Calculated properties

At the r2SCAN level, rhombohedral EuMo6S8 shows a free-carrier plasma frequency of 1.23 eV, a √⟨v_F²⟩ of 1.18 ×10⁵ m/s, a ρ0 × λ of 44.1 ×10⁻¹⁶ Ω m², a plasma frequency along the direction where it is lowest of 1.11 eV, a maximum plasma energy ħω_p of 1.44 eV and a best-axis ρλ of 32.2 ×10⁻¹⁶ Ω m².

At the r2SCAN+U+rVV10 level, Cs2CrCl4F2 [No. 12] shows a Vzz at the F nucleus of 8.60 ×10²¹ V/m² and an EFG asymmetry parameter η at the F site of 0.76.

According to HSE06, hydrogen in an interstitial position in La2Cu2O2TeS [No. 99] has a (+/-) level relative to the valence band maximum of 0.75 eV and a (+/-) level's depth below the conduction band minimum of 1.56 eV.

According to r2SCAN+rVV10, Rb2PaI8 [No. 12] has a nearest-neighbour bond length d(Pa–I) of 2.94 Å, a smallest iodine–iodine separation d_min of 3.26 Å and a nearest-neighbour bond length d(Rb–I) of 3.50 Å.

At the r2SCAN level, Fe6AlGe [P4/mmm] shows a total magnetic moment per atom of 1.84 μ_B/atom.

At the LDA level, BaCu2O3 [Cmmm] shows a density of electronic states g(E) within roughly 0.4 eV on either side of the Fermi level of 0.316 states/eV per atom.

At the HSEsol level, TiMnRhPb [No. 216] shows an isotropic aggregate VP of 5.456 km/s, a polycrystalline transverse sound velocity of 3.020 km/s and a Debye temperature from elastic constants of 407.4 K.

According to HSE06, substitutional zirconium on the scandium site in amorphous Sc40O60 (mean of the individual site values) (remark: this method failed its lab check; a learned potential made the glass) has an effective correlation energy U for charge state 0 of 0.29 eV.

According to r2SCAN with HSE06 band edges, substitutional tin on the tellurium site in paratellurite (TeO2) (at the allowed chemical potentials that minimize its formation energy) (remark: further charges may be stable) has a defect formation energy E^f for a mid-gap Fermi level of 2.20 eV.

According to bond-order (force field), CdZn4Te5 [No. 156] has a lowest zone-center optical phonon frequency (negative if imaginary) of 17.34 cm^-1.

According to r2SCAN, Hg2GeSiAs4 [No. 82] has a T_vis (daylight, 10 nm thick film) of 31 %, a −Re(ε)/Im(ε) at a wavelength of 633 nm of 0.00, a 633 nm reflectivity of 45 %, a 633 nm reflectivity contrast between light polarizations of 6 points and a CIELAB a* − b* of 9.7.

According to r2SCAN, Cr3Ru [No. 123] has a free-carrier plasma frequency of 3.63 eV, a √⟨v_F²⟩ of 2.67 ×10⁵ m/s, a ρ0 × λ of 11.9 ×10⁻¹⁶ Ω m², a plasma frequency along the direction where it is lowest of 3.15 eV, a maximum plasma energy ħω_p of 3.85 eV and a best-axis ρλ of 10.4 ×10⁻¹⁶ Ω m².

At the r2SCAN+U level, BaCa2CoF8 [No. 10] shows an average spin moment per Co atom including induced moments of 3 μ_B.

At the r2SCAN level, Li2ZnIn2Se4S [Cm] shows an a-axis length of 21.34 Å, a unit-cell parameter b of 4.108 Å, a unit-cell parameter c of 5.874 Å, a mass density of 4.405 g/cm³, an average distance from each atom to its closest neighbor of 2.455 Å and a β (conventional cell) of 105.8 deg.

At the r2SCAN shifted to the HSE06 gap level, LiScIrSb [F-43m] shows an optical absorption coefficient for vertical transitions at a wavelength of 589 nm of 16 per μm and an ideal solar cell efficiency η (thickness L = 0.5 μm, direct absorption) of 27.6 %.

At the r2SCAN level, Sc4Ag2HgAl [No. 166] shows a density of electronic states g(E) within roughly 0.2 eV on either side of the Fermi level of 0.706 states/eV per atom, a modulus of rigidity (Hill average) of 33.93 GPa, a VRH Young's modulus of 90.09 GPa, a c11 of 149.9 GPa, a c12 of 63.19 GPa and a c13 of 48.83 GPa.

According to r2SCAN+U, InCr(BF4)2 [No. 12] has a free-carrier plasma frequency of 0.70 eV, a √⟨v_F²⟩ of 1.25 ×10⁵ m/s, a plasma frequency along the direction where it is lowest of 0.06 eV and a maximum plasma energy ħω_p of 1.15 eV.

According to r2SCAN+rVV10, CuBr-IV has a Vzz at the Cu nucleus of -0.91 ×10²¹ V/m², an EFG asymmetry parameter η at the Cu site of 0.00, a Cu quadrupolar coupling constant CQ (absolute value) of 4.85 MHz, a max. NQR freq. (Cu) of 2.42 MHz, a Vzz at the Br nucleus of 11.2 ×10²¹ V/m² and an EFG asymmetry parameter η at the Br site of 0.00.

At the HSE06 level, AgRhS2 [No. 166] shows a calculated min. direct gap of 2.232 eV.

According to r2SCAN+rVV10 shifted to the HSE06 gap, Rb2PbPuBr8 [No. 10] has a calculated absorption onset energy minus bandgap of 0.28 eV, a photon energy hν at the 10 per micron onset of direct absorption of 4.20 eV, an optical absorption coefficient for vertical transitions at a wavelength of 589 nm of 2.0 per μm and an ideal solar cell efficiency η (thickness L = 0.5 μm, direct absorption) of 25.1 %.

At the r2SCAN+rVV10 level, C2HCl5 [No. 14] shows a hole effective mass along [010] of 1.8 mₑ and an effective mass of holes at 21° to the bc-plane normal of 2.4 mₑ.

According to r2SCAN, Sc2BiS [No. 160] has a shear modulus G of 32.5 GPa, a Young's modulus of 85.8 GPa, a lateral contraction ratio ν of 0.32, a mass density of 6.30 g/cm³, a bulk modulus −V(∂P/∂V) of 76.0 GPa and a universal elastic anisotropy (AU) of 1.5.

At the r2SCAN level, LiAlB4C4 [No. 64] shows a compression modulus of 164 GPa.

According to PBEsol against the same mixture relaxed again, Hf4TaN4 [I4/m] (compare: mixture) has a formation energy with respect to competing phases (PBEsol) of 47 meV/atom.

At the r2SCAN level, MgZn2-type BaMg2 shows an unscreened plasma energy of the conduction electrons of 2.92 eV, a smallest principal value of unscreened ħω_p of 1.96 eV, a lowest plasmon frequency of 8.78 eV, a −Re(ε)/Im(ε) at a wavelength of 633 nm of 1.0, an αs (opaque sample) of 32 % and a luminous transmittance of a 10 nm thick film of 39 %.

At the PBEsol level, W2Pt4Ni3 [No. 12] (+2.4% uniaxial deformation along [100], cell otherwise fixed) shows a density of electronic states g(E) within roughly 0.2 eV on either side of the Fermi level of 0.479 states/eV per atom, a strain energy per atom of 10.26 meV/atom and a σ_uniaxial (tensile > 0) of 9.743 GPa.

According to r2SCAN, an Al7BN8(010) slab [No. 8] (N termination above Al4N2, from the bulk band edges) has a CBM depth below vacuum of 1.30 eV.

According to HSE06, Sr3Mn2ZrO9 [P-3m1] has a calculated band-gap energy of 3.13 eV.

According to HSE06, TlPb2InCl8 [P2/m] has a calculated band-gap energy of 3.20 eV.

According to HSE06 + spin-orbit coupling, an Al0.0625Ga0.9375As0.9375Sb0.0625/AlAs1−xSbx (x = 0.125) heterostructure on GaAs(001) has a conduction band step from Al0.0625Ga0.9375As0.9375Sb0.0625 to AlAs0.875Sb0.125 of 0.019 eV, a valence band step from AlAs0.875Sb0.125 to Al0.0625Ga0.9375As0.9375Sb0.0625 of 0.379 eV, a calculated Eg(Al0.0625Ga0.9375As0.9375Sb0.0625) of 1.226 eV and a calculated Eg(AlAs0.875Sb0.125) of 1.624 eV.

According to r2SCAN, a Re2FeSn(331) slab [No. 216] has a surface formation energy of 1.34 J m-2.

At the r2SCAN level, NiRh2Zn4 [No. 139] shows an interband imaginary permittivity ε″ at 3 eV of 7.9 and an interband imaginary permittivity ε″ at 5 eV of 8.2.